DFT results

Q: What does r2SCAN give for Ta2VFe5B2 in P4/mbm?
A: The elastic constant (C11) is 465 GPa, the elastic constant (C12) is 142 GPa, the elastic constant (C13) is 132 GPa, the elastic constant (C33) is 290 GPa, the elastic constant (C44) is 174 GPa and the elastic constant (C66) is 189 GPa.

Task: estimate the r2SCAN+rVV10 result for ordered MgTe0.8Se0.2 in P3m1.
Answer: elastic constant (C11) 59.1 GPa, elastic constant (C12) 33.1 GPa, elastic constant (C13) 28.1 GPa, elastic constant (C33) 64.5 GPa, elastic constant (C44) 11.5 GPa and elastic constant (C14) -0.3 GPa

Q: What does r2SCAN+rVV10 give for Hf2InTe4 in P2/m?
A: The elastic constant (C11) is 77.6 GPa, the elastic constant (C12) is 14.9 GPa, the elastic constant (C13) is 13.6 GPa, the elastic constant (C22) is 78.3 GPa, the elastic constant (C23) is 13.4 GPa and the elastic constant (C33) is 35.0 GPa.

Task: estimate the r2SCAN result for HoLiO8W2 in P2/c.
Answer: elastic constant (C44) 24.4 GPa, elastic constant (C55) 40.1 GPa, elastic constant (C66) 57.6 GPa, elastic constant (C15) -5.9 GPa, elastic constant (C25) 36.8 GPa and elastic constant (C35) 0.7 GPa

Q: What does r2SCAN give for As4Ca3Cu2Mn2 in P-3m1?
A: The elastic constant (C11) is 145 GPa, the elastic constant (C12) is 44.0 GPa, the elastic constant (C13) is 30.2 GPa, the elastic constant (C33) is 102 GPa, the elastic constant (C44) is 40.5 GPa and the elastic constant (C14) is 3.1 GPa.

Task: estimate the r2SCAN result for CuRh4Ti3 in R-3m (remark: elastically unstable).
Answer: elastic constant (C11) 295 GPa, elastic constant (C12) 193 GPa, elastic constant (C13) 151 GPa, elastic constant (C33) 319 GPa, elastic constant (C44) 22.4 GPa and elastic constant (C14) -45.0 GPa

Task: estimate the r2SCAN+rVV10 result for shcherbinaite (O5V2).
Answer: elastic constant (C11) 270 GPa, elastic constant (C12) 131 GPa, elastic constant (C13) 41.6 GPa, elastic constant (C22) 221 GPa, elastic constant (C23) 56.8 GPa and elastic constant (C33) 48.5 GPa

Q: What does r2SCAN give for MoNiPt6 in C2/m?
A: The elastic constant (C44) is 139 GPa, the elastic constant (C55) is 70.7 GPa, the elastic constant (C66) is 129 GPa, the elastic constant (C15) is -7.9 GPa, the elastic constant (C25) is -8.1 GPa and the elastic constant (C35) is 17.1 GPa.

Q: What does r2SCAN+rVV10 give for TlDyP2Se6 in P21?
A: The elastic constant (C44) is 21.6 GPa, the elastic constant (C55) is 13.2 GPa, the elastic constant (C66) is 19.4 GPa, the elastic constant (C15) is 0.5 GPa, the elastic constant (C25) is 2.3 GPa and the elastic constant (C35) is 3.0 GPa.

Task: estimate the r2SCAN result for FeCoP2 in P21/m.
Answer: elastic constant (C44) 149 GPa, elastic constant (C55) 150 GPa, elastic constant (C66) 134 GPa, elastic constant (C15) 1.3 GPa, elastic constant (C25) 5.2 GPa and elastic constant (C35) -1.0 GPa

Task: estimate the r2SCAN+rVV10 and r2SCAN result for BiK3S3 in P213.
Answer: elastic constant (C11) 37.5 GPa, elastic constant (C12) 9.9 GPa and elastic constant (C44) 9.9 GPa

Task: estimate the r2SCAN+rVV10 result for AlBaS4Sb in P21/m.
Answer: elastic constant (C11) 22.7 GPa, elastic constant (C12) 6.6 GPa, elastic constant (C13) 23.4 GPa, elastic constant (C22) 80.3 GPa, elastic constant (C23) 11.0 GPa and elastic constant (C33) 53.5 GPa